HSE06 hybrid DFT gives the La(Hf)–Ti(Hf) pair in hafnon (hafnium(IV) silicate) a binding energy (positive if they attract) (Fermi level at the valence band's top) of 0.46 eV, a binding energy (positive if they attract) (Fermi level at mid-gap) of 0.08 eV, a binding energy (positive if they attract) (Fermi level at the conduction band's bottom) of -0.47 eV and a binding energy (positive if they attract) (between neutral defects) of 0.49 eV.

HSE06 hybrid DFT gives the As(Si)–Si(C) pair in 4H-carborundum (remark: As_Si–Si_C can rearrange into a lower defect) a binding energy (positive if they attract) (Fermi level at the conduction band's bottom) of 0.69 eV.

HSE06 hybrid DFT predicts that the C(O)–Nb(Hf) pair in monoclinic hafnium(IV) oxide [P21/c] has a binding energy (positive if they attract) (Fermi level at mid-gap) of 1.29 eV, a binding energy (positive if they attract) (Fermi level at the conduction band's bottom) of -0.47 eV and a binding energy (positive if they attract) (between neutral defects) of 2.11 eV.

r2SCAN meta-GGA predicts that the Ca(Ga)–Li(Ga) pair in beta-gallium sesquioxide (remark: the host may rearrange around Ca_Ga–Li_Ga(+1)) has a binding energy (positive if they attract) (Ca_Ga(0) + Li_Ga(+1) → Ca_Ga–Li_Ga(+1)) of 1.01 eV.

r2SCAN meta-GGA gives the Ti(In)–Vac(O) pair in bixbyite diindium trioxide [Ia-3] a binding energy (positive if they attract) (Ti_In(+1) + v_O(+2) → Ti_In–v_O(+3)) of -0.36 eV.

HSE06 hybrid DFT predicts that the Ga(Si)–S(Si) pair in Si (elemental silicon) has a binding energy (positive if they attract) (Ga_Si(-1) + S_Si(+2) → Ga_Si–S_Si(+1)) of 1.52 eV and a binding energy (positive if they attract) (Ga_Si(-1) + S_Si(+1) → Ga_Si–S_Si(0)) of 1.10 eV.

HSE06 hybrid DFT gives the Se(P)–Vac(P) pair in InP (indium monophosphide) (remark: the host may rearrange around Se_P–v_P(0)) a binding energy (positive if they attract) (Fermi level at the conduction band's bottom) of 0.46 eV and a binding energy (positive if they attract) (between neutral defects) of 0.87 eV.

HSE06 hybrid DFT predicts that C on N's site next to interstitial Li in wurtzite GaN [P63mc] has a binding energy (positive if they attract) (C_N(0) + Li_i(+1) → C_N–Li_i(+1)) of 0.19 eV and a binding energy (positive if they attract) (C_N(-1) + Li_i(+1) → C_N–Li_i(0)) of 0.68 eV.

r2SCAN meta-GGA predicts that the Al(Zn)–Cl(S) pair in zinc-blende ZnS [F-43m] (remark: Al_Zn–Cl_S(+2) is lower with its parts further apart) has a binding energy (positive if they attract) (Al_Zn(+1) + Cl_S(+1) → Al_Zn–Cl_S(+2)) of -0.64 eV.

r2SCAN meta-GGA predicts that the Si(In)–Vac(In) pair in CuAu-type InGaAs2 (alloy with ordered site occupancy) (remark: v_In can rearrange into a lower defect) has a binding energy (positive if they attract) (Si_In(+1) + v_In(-1) → Si_In–v_In(0)) of 0.26 eV and a binding energy (positive if they attract) (Si_In(+1) + v_In(-2) → Si_In–v_In(-1)) of 0.57 eV.

r2SCAN meta-GGA predicts that the H(i)–H(i) pair in rutile titanium(IV) oxide (remark: sensitive to the host's soft mode) has a binding energy (positive if they attract) (H_i(+1) + H_i(+1) → H_i–H_i(+2)) of 0.02 eV.

HSE06 hybrid DFT gives the Sb(Si)–Vac(Si) pair in zinc-blende SiGe (alloy with ordered site occupancy) (remark: Sb_Si–v_Si(0) can rearrange into a lower defect; Sb_Si–v_Si can rearrange into a lower defect) a binding energy (positive if they attract) (Sb_Si(+1) + v_Si(-1) → Sb_Si–v_Si(0)) of 0.49 eV.

PBE0 gives the Si(Hf)–O(i) pair in HfZrO4 (hafnium zirconate) [Pc] (alloy with ordered site occupancy) (remark: the host may rearrange around O_i(+2)) a binding energy (positive if they attract) (Si_Hf(0) + O_i(+2) → Si_Hf–O_i(+2)) of 1.54 eV.

r2SCAN meta-GGA gives the Mg(Zn)–Vac(Ga) pair in InGaZnO4 (indium gallium zinc oxide) [P2/m] (alloy with ordered site occupancy) (remark: v_Ga can rearrange into a lower defect) a binding energy (positive if they attract) (Mg_Zn(0) + v_Ga(-3) → Mg_Zn–v_Ga(-3)) of 0.01 eV.

PBE0 gives the Vac(Al)–H(i) pair in theta-aluminum(III) oxide (remark: v_Al–H_i(-4) may not be converged; v_Al(-3) may not be converged) a binding energy (positive if they attract) (v_Al(-3) + H_i(-1) → v_Al–H_i(-4)) of -0.77 eV.

r2SCAN meta-GGA predicts that the P(Si)–P(Si) pair in beta-trisilicon tetranitride has a binding energy (positive if they attract) (P_Si(+1) + P_Si(+1) → P_Si–P_Si(+2)) of -0.69 eV, a binding energy (positive if they attract) (P_Si(-1) + P_Si(+1) → P_Si–P_Si(0)) of 1.54 eV and a binding energy (positive if they attract) (P_Si(-1) + P_Si(-1) → P_Si–P_Si(-2)) of 0.40 eV.